Computed values

| formula | space group | functional | result |
|---|---|---|---|
| Dy-Al compound DyAl2 | #227 | DFT (PBEsol) | volume of the conventional unit cell 472.9 Å³; number of atoms in the cell 24 |
| sodium manganese palladium oxide (NaMnPd2O6) | #5 | r2SCAN+U | unit-cell volume (20 atoms) 263.4 Å³ |
| AlHf2N MAX phase | - | DFT (PBEsol) | cell volume V (8 atoms) 123.3 Å³ |
| As2Mo3O12 | #14 | hybrid DFT (HSE06) | unit-cell volume 1061 Å³; number of atoms in the cell 68 |